Simulation summary

Formula & Symmetry & Theory & Result \\
\hline
MnGeF4 & C2/c & r2SCAN+U & electron density-of-states effective mass 3.9 m_e; 300 K effective density of conduction-band states NC 1.9e+20 per cm³; energy difference from the first conduction band to the next with the same spin 0.00 eV; hole effective mass mp* 5.3 m_e; hole DOS effective mass 7.2 m_e; NV (300 K) 4.9e+20 per cm³ \\
C13H11ClN2O2 & P-1 & r2SCAN+rVV10 & electron density-of-states effective mass 10 m_e; 300 K effective density of conduction-band states NC 7.9e+20 per cm³; energy separation between the two lowest conduction bands 0.02 eV; hole effective mass mp* 2.3 m_e; hole DOS effective mass 3.7 m_e; NV (300 K) 1.8e+20 per cm³ \\
SnNa8P4 & Fd-3m & r2SCAN & electron density-of-states effective mass 0.21 m_e; 300 K effective density of conduction-band states NC 2.4e+18 per cm³; energy separation between the two lowest conduction bands 0.62 eV; hole effective mass mp* 2.9 m_e; hole DOS effective mass 11 m_e; NV (300 K) 8.5e+20 per cm³ \\
C10H10CrO5S & P-1 & r2SCAN+rVV10 & electron density-of-states effective mass 12 m_e; 300 K effective density of conduction-band states NC 1e+21 per cm³; energy separation between the two lowest conduction bands 0.05 eV; hole DOS effective mass 18 m_e; NV (300 K) 2e+21 per cm³; energy separation ΔE to the next valence band 0.08 eV \\
CrLi9N5 & P-1 & r2SCAN & electron density-of-states effective mass 9.5 m_e; 300 K effective density of conduction-band states NC 7.3e+20 per cm³; energy separation between the two lowest conduction bands 0.00 eV; hole effective mass mp* 6.9 m_e; hole DOS effective mass 11 m_e; NV (300 K) 9.8e+20 per cm³ \\
C10H16N6O6 & P2_1/c & r2SCAN+rVV10 & electron density-of-states effective mass 14 m_e; 300 K effective density of conduction-band states NC 1.4e+21 per cm³; energy separation between the two lowest conduction bands 0.00 eV; hole DOS effective mass 31 m_e; NV (300 K) 4.3e+21 per cm³; energy separation ΔE to the next valence band 0.00 eV \\
ordered YSe1.75S0.25 & P1 & r2SCAN & electron density-of-states effective mass 0.41 m_e; 300 K effective density of conduction-band states NC 6.6e+18 per cm³; energy separation between the two lowest conduction bands 0.71 eV; hole effective mass mp* 0.16 m_e; hole DOS effective mass 1.7 m_e; NV (300 K) 5.5e+19 per cm³ \\
Cr2TeO6 & P42/mnm & r2SCAN+U & electron density-of-states effective mass 1.7 m_e; 300 K effective density of conduction-band states NC 5.6e+19 per cm³; energy difference from the first conduction band to the next with the same spin 0.00 eV; hole effective mass mp* 5.2 m_e; hole DOS effective mass 5.6 m_e; NV (300 K) 3.3e+20 per cm³ \\